Calculated properties

[r2SCAN+rVV10] Bi4TiZr (#97) (remark: metallic, and in good metals electrons carry most of the heat): bulk over shear modulus = 2.10, longitudinal sound speed = 3.54 km/s, transverse sound speed = 1.91 km/s, mean sound speed = 2.13 km/s, Debye temperature = 217 K, minimum lattice thermal conductivity = 0.48 W/(m K)
[r2SCAN] Al12Ir6Ba (#166) (remark: metallic, and in good metals electrons carry most of the heat): bulk over shear modulus = 2.01, longitudinal sound speed = 5.01 km/s, transverse sound speed = 2.74 km/s, mean sound speed = 3.06 km/s, Debye temperature = 353 K, minimum lattice thermal conductivity = 0.88 W/(m K)
[r2SCAN+rVV10] VNbCu6Te8 (#111): bulk over shear modulus = 1.59, longitudinal sound speed = 3.31 km/s, transverse sound speed = 1.94 km/s, mean sound speed = 2.15 km/s, Debye temperature = 218 K, minimum lattice thermal conductivity = 0.46 W/(m K)
[r2SCAN+rVV10] Pb2TlKCl6 (#146): bulk over shear modulus = 4.61, longitudinal sound speed = 2.24 km/s, transverse sound speed = 0.92 km/s, mean sound speed = 1.04 km/s, Debye temperature = 97 K, minimum lattice thermal conductivity = 0.22 W/(m K)
[r2SCAN] PdCo4Hf5 (#123) (remark: metallic, and in good metals electrons carry most of the heat): bulk over shear modulus = 2.24, longitudinal sound speed = 4.39 km/s, transverse sound speed = 2.32 km/s, mean sound speed = 2.60 km/s, Debye temperature = 305 K, minimum lattice thermal conductivity = 0.78 W/(m K)
[r2SCAN] CrZr6As2 (#189) (remark: metallic, and in good metals electrons carry most of the heat): bulk over shear modulus = 1.76, longitudinal sound speed = 5.24 km/s, transverse sound speed = 2.98 km/s, mean sound speed = 3.31 km/s, Debye temperature = 363 K, minimum lattice thermal conductivity = 0.85 W/(m K)
[r2SCAN+rVV10] C16H26Cl4N2O8Pt (P-1): bulk over shear modulus = 2.50, longitudinal sound speed = 3.60 km/s, transverse sound speed = 1.84 km/s, mean sound speed = 2.06 km/s, Debye temperature = 289 K, minimum lattice thermal conductivity = 0.90 W/(m K)
[r2SCAN] ScCoTe (#216): bulk over shear modulus = 1.63, longitudinal sound speed = 5.58 km/s, transverse sound speed = 3.24 km/s, mean sound speed = 3.60 km/s, Debye temperature = 407 K, minimum lattice thermal conductivity = 0.97 W/(m K)
[r2SCAN+rVV10] C10H10N4O (Cc): bulk over shear modulus = 3.57, longitudinal sound speed = 3.73 km/s, transverse sound speed = 1.68 km/s, mean sound speed = 1.90 km/s, Debye temperature = 268 K, minimum lattice thermal conductivity = 0.89 W/(m K)
[r2SCAN] Al2Au2AgMgY3 (#38) (remark: metallic, and in good metals electrons carry most of the heat): bulk over shear modulus = 2.35, longitudinal sound speed = 4.33 km/s, transverse sound speed = 2.26 km/s, mean sound speed = 2.53 km/s, Debye temperature = 270 K, minimum lattice thermal conductivity = 0.64 W/(m K)
[r2SCAN] CuBaSi2P3 (#11): bulk over shear modulus = 1.55, longitudinal sound speed = 4.51 km/s, transverse sound speed = 2.66 km/s, mean sound speed = 2.95 km/s, Debye temperature = 314 K, minimum lattice thermal conductivity = 0.70 W/(m K)
[r2SCAN+rVV10] Sr2Mg2Sb3 (C2/m): bulk over shear modulus = 1.54, longitudinal sound speed = 4.08 km/s, transverse sound speed = 2.41 km/s, mean sound speed = 2.67 km/s, Debye temperature = 253 K, minimum lattice thermal conductivity = 0.50 W/(m K)
[r2SCAN] Ru2MnTi (#225) (remark: metallic, and in good metals electrons carry most of the heat): bulk over shear modulus = 2.02, longitudinal sound speed = 6.24 km/s, transverse sound speed = 3.41 km/s, mean sound speed = 3.80 km/s, Debye temperature = 470 K, minimum lattice thermal conductivity = 1.3 W/(m K)
[r2SCAN] Ba5GeSi2 (#140) (remark: metallic, and in good metals electrons carry most of the heat): bulk over shear modulus = 1.68, longitudinal sound speed = 3.22 km/s, transverse sound speed = 1.86 km/s, mean sound speed = 2.06 km/s, Debye temperature = 183 K, minimum lattice thermal conductivity = 0.34 W/(m K)
[r2SCAN] Ga4Rh3NiSr2 (#115) (remark: metallic, and in good metals electrons carry most of the heat): bulk over shear modulus = 3.20, longitudinal sound speed = 4.44 km/s, transverse sound speed = 2.08 km/s, mean sound speed = 2.35 km/s, Debye temperature = 263 K, minimum lattice thermal conductivity = 0.68 W/(m K)
[r2SCAN] Ga4Ti8CN3 (#164) (remark: metallic, and in good metals electrons carry most of the heat): bulk over shear modulus = 1.39, longitudinal sound speed = 7.56 km/s, transverse sound speed = 4.59 km/s, mean sound speed = 5.07 km/s, Debye temperature = 641 K, minimum lattice thermal conductivity = 1.7 W/(m K)
[r2SCAN] Al9Sr2Ba (#166) (remark: metallic, and in good metals electrons carry most of the heat): bulk over shear modulus = 1.54, longitudinal sound speed = 5.49 km/s, transverse sound speed = 3.24 km/s, mean sound speed = 3.59 km/s, Debye temperature = 378 K, minimum lattice thermal conductivity = 0.83 W/(m K)
[r2SCAN] GaCr4V5 (#123) (remark: metallic, and in good metals electrons carry most of the heat): bulk over shear modulus = 2.09, longitudinal sound speed = 5.48 km/s, transverse sound speed = 2.96 km/s, mean sound speed = 3.31 km/s, Debye temperature = 418 K, minimum lattice thermal conductivity = 1.1 W/(m K)
[r2SCAN] Ba2LaZn2TaO8 (P4/mmm): bulk over shear modulus = 1.90, longitudinal sound speed = 5.86 km/s, transverse sound speed = 3.26 km/s, mean sound speed = 3.63 km/s, Debye temperature = 451 K, minimum lattice thermal conductivity = 1.2 W/(m K)
[r2SCAN] Al5Cu2Zr (#139) (remark: metallic, and in good metals electrons carry most of the heat): bulk over shear modulus = 1.54, longitudinal sound speed = 6.81 km/s, transverse sound speed = 4.01 km/s, mean sound speed = 4.45 km/s, Debye temperature = 537 K, minimum lattice thermal conductivity = 1.4 W/(m K)
[r2SCAN] La2AgAl3 (P63/mmc) (remark: metallic, and in good metals electrons carry most of the heat): bulk over shear modulus = 1.68, longitudinal sound speed = 4.74 km/s, transverse sound speed = 2.73 km/s, mean sound speed = 3.03 km/s, Debye temperature = 320 K, minimum lattice thermal conductivity = 0.71 W/(m K)
[r2SCAN] Pd9ZnBi2 (P4/mmm) (remark: metallic, and in good metals electrons carry most of the heat): bulk over shear modulus = 3.27, longitudinal sound speed = 4.17 km/s, transverse sound speed = 1.94 km/s, mean sound speed = 2.19 km/s, Debye temperature = 257 K, minimum lattice thermal conductivity = 0.70 W/(m K)
[r2SCAN+rVV10] Ge3Te2Se (#164): bulk over shear modulus = 1.21, longitudinal sound speed = 4.46 km/s, transverse sound speed = 2.80 km/s, mean sound speed = 3.08 km/s, Debye temperature = 315 K, minimum lattice thermal conductivity = 0.66 W/(m K)
[r2SCAN] Cr2YNaO8 (#119): bulk over shear modulus = 2.55, longitudinal sound speed = 6.04 km/s, transverse sound speed = 3.06 km/s, mean sound speed = 3.43 km/s, Debye temperature = 433 K, minimum lattice thermal conductivity = 1.2 W/(m K)
[r2SCAN] Hf2CuBi3 (P-4m2) (remark: metallic, and in good metals electrons carry most of the heat): bulk over shear modulus = 2.09, longitudinal sound speed = 3.42 km/s, transverse sound speed = 1.85 km/s, mean sound speed = 2.06 km/s, Debye temperature = 214 K, minimum lattice thermal conductivity = 0.48 W/(m K)
[r2SCAN] Cs3NpO4(OH)2·3H2O (#15): bulk over shear modulus = 2.25, longitudinal sound speed = 3.00 km/s, transverse sound speed = 1.59 km/s, mean sound speed = 1.77 km/s, Debye temperature = 220 K, minimum lattice thermal conductivity = 0.60 W/(m K)
[r2SCAN] La4Ni3Ge8 (Pmm2) (remark: metallic, and in good metals electrons carry most of the heat): bulk over shear modulus = 1.70, longitudinal sound speed = 4.74 km/s, transverse sound speed = 2.72 km/s, mean sound speed = 3.02 km/s, Debye temperature = 329 K, minimum lattice thermal conductivity = 0.76 W/(m K)
[r2SCAN] InTaO4 (Pnc2): bulk over shear modulus = 2.52, longitudinal sound speed = 5.81 km/s, transverse sound speed = 2.96 km/s, mean sound speed = 3.32 km/s, Debye temperature = 430 K, minimum lattice thermal conductivity = 1.2 W/(m K)
[r2SCAN+rVV10] Ba3Sr3Sb2P4 (P-62m): bulk over shear modulus = 1.90, longitudinal sound speed = 4.02 km/s, transverse sound speed = 2.24 km/s, mean sound speed = 2.49 km/s, Debye temperature = 230 K, minimum lattice thermal conductivity = 0.45 W/(m K)
[r2SCAN+rVV10] Cs2Mg(SCN)4·2H2O (#15): bulk over shear modulus = 2.35, longitudinal sound speed = 3.45 km/s, transverse sound speed = 1.80 km/s, mean sound speed = 2.01 km/s, Debye temperature = 232 K, minimum lattice thermal conductivity = 0.59 W/(m K)
[r2SCAN] LiZnPO4 (Pna21): bulk over shear modulus = 1.87, longitudinal sound speed = 5.45 km/s, transverse sound speed = 3.05 km/s, mean sound speed = 3.39 km/s, Debye temperature = 444 K, minimum lattice thermal conductivity = 1.2 W/(m K)
[r2SCAN+U] BaLaCoO4 (Cm) (remark: metallic, and in good metals electrons carry most of the heat): bulk over shear modulus = 2.21, longitudinal sound speed = 5.56 km/s, transverse sound speed = 2.95 km/s, mean sound speed = 3.30 km/s, Debye temperature = 407 K, minimum lattice thermal conductivity = 1.1 W/(m K)